## SnCuYSe2S in Cmcm, no. 63
r²SCAN+SOC results
undoped Seebeck coefficient with scattering by density of states (900 K): -111 μV/K